Compound  Space group  Functional  Result
double perovskite Ca2LaNbO6  -  r²SCAN  mean Bader charge (Ca) 1.59 e; mean Bader charge (La) 2.12 e; mean Bader charge (Nb) 2.87 e; mean Bader charge (O) -1.36 e
trigonal CaMnSe2 (calcium manganese selenide)  P-3m1  r²SCAN  mean Bader charge (Ca) 1.47 e; mean Bader charge (Mn) 1.19 e; mean Bader charge (Se) -1.33 e